BaAgP in P6_3/mmc; r²SCAN+rVV10; V_zz(P): -4.47 ×10²¹ V/m²; η_Q(P): 0.00
K2Dy2NpSe6 in C2/m; r²SCAN+rVV10; V_zz(K): -1.29 ×10²¹ V/m²; η_Q(K): 0.05; magnitude of the K quadrupole coupling constant: 1.88 MHz; highest K NQR frequency: 0.941 MHz
V2WCr in P4/mmm; r2SCAN; V_zz(V): -0.04 ×10²¹ V/m²; η_Q(V): 0.00; magnitude of the V quadrupole coupling constant: 0.052 MHz; highest V NQR frequency: 0.011 MHz; V_zz(W): 2.35 ×10²¹ V/m²; η_Q(W): 0.00
MnNi6As in P4/mmm; r2SCAN; V_zz(Mn): -0.78 ×10²¹ V/m²; η_Q(Mn): 0.00; magnitude of the Mn quadrupole coupling constant: 6.21 MHz; highest Mn NQR frequency: 1.86 MHz; V_zz(As): -1.76 ×10²¹ V/m²; η_Q(As): 0.00
Sr3ScRhO6 in R-3c; r2SCAN; V_zz(Sr): 4.40 ×10²¹ V/m²; η_Q(Sr): 0.36; magnitude of the Sr quadrupole coupling constant: 32.5 MHz; highest Sr NQR frequency: 5.35 MHz; V_zz(Sc): -5.36 ×10²¹ V/m²; η_Q(Sc): 0.00
ZrMn3B2 in P6/mmm; r2SCAN; V_zz(Zr): -1.33 ×10²¹ V/m²; η_Q(Zr): 0.00; magnitude of the Zr quadrupole coupling constant: 5.68 MHz; highest Zr NQR frequency: 1.70 MHz; V_zz(Mn): -7.38 ×10²¹ V/m²; η_Q(Mn): 0.42
Sc4PdGa in Cm; r2SCAN; V_zz(Pd): 11.5 ×10²¹ V/m²; η_Q(Pd): 0.10; magnitude of the Pd quadrupole coupling constant: 184 MHz; highest Pd NQR frequency: 55.0 MHz; V_zz(Ga): 8.37 ×10²¹ V/m²; η_Q(Ga): 0.71
Sr2V(BO3)2 in R-3m; r²SCAN+U; V_zz(Sr): 9.33 ×10²¹ V/m²; η_Q(Sr): 0.00; magnitude of the Sr quadrupole coupling constant: 68.8 MHz; highest Sr NQR frequency: 11.5 MHz; V_zz(V): -0.51 ×10²¹ V/m²; η_Q(V): 0.02
LaAg3Au in P21/m; r2SCAN; V_zz(La): 5.03 ×10²¹ V/m²; η_Q(La): 0.80; magnitude of the La quadrupole coupling constant: 25.1 MHz; highest La NQR frequency: 5.01 MHz
Ru2TaIn in P4/mmm; r2SCAN; V_zz(Ru): -3.90 ×10²¹ V/m²; η_Q(Ru): 0.00; magnitude of the Ru quadrupole coupling constant: 43.4 MHz; highest Ru NQR frequency: 13.0 MHz; V_zz(Ta): 10.3 ×10²¹ V/m²; η_Q(Ta): 0.00
SrAl2S4 in Cccm; r2SCAN; V_zz(Sr): 3.61 ×10²¹ V/m²; η_Q(Sr): 0.35; magnitude of the Sr quadrupole coupling constant: 26.6 MHz; highest Sr NQR frequency: 4.39 MHz; V_zz(Al): -1.28 ×10²¹ V/m²; η_Q(Al): 0.26
Ni4Cu9Al11 in Cmmm; r2SCAN; V_zz(Ni): 0.51 ×10²¹ V/m²; η_Q(Ni): 0.37; magnitude of the Ni quadrupole coupling constant: 1.99 MHz; highest Ni NQR frequency: 1.02 MHz